Formula, Symmetry, Functional, Result
MoCr3N, Pm-3m, r2SCAN meta-GGA, unscreened Drude ħω_p 2.47 eV; lowest volume plasmon energy E_p 10.11 eV; plasmonic quality factor −ε_1/ε_2 at 633 nm 0.14; solar absorptance at zero transmittance 36 %; VLT (10 nm film) 17 %; average interband contribution to Im(ε) in the 800–2500 nm range 64
Zr2Mn3Al, P63/mmc, r2SCAN meta-GGA, unscreened Drude ħω_p 1.96 eV; lowest volume plasmon energy E_p 16.33 eV; plasmonic quality factor −ε_1/ε_2 at 633 nm 0.12; solar absorptance at zero transmittance 42 %; VLT (10 nm film) 22 %; average interband contribution to Im(ε) in the 800–2500 nm range 42
Heusler TbAu2In, -, r2SCAN meta-GGA, unscreened Drude ħω_p 6.35 eV; lowest volume plasmon energy E_p 12.36 eV; plasmonic quality factor −ε_1/ε_2 at 633 nm 1.6; solar absorptance at zero transmittance 28 %; VLT (10 nm film) 37 %; average interband contribution to Im(ε) in the 800–2500 nm range 41
hexagonal LaPt4Cu, "P-6m2, #187", r2SCAN meta-GGA, unscreened Drude ħω_p 3.34 eV; minimum Drude plasma frequency over polarization directions 3.01 eV; lowest volume plasmon energy E_p 6.28 eV; plasmonic quality factor −ε_1/ε_2 at 633 nm 0.14; solar absorptance at zero transmittance 39 %; VLT (10 nm film) 21 %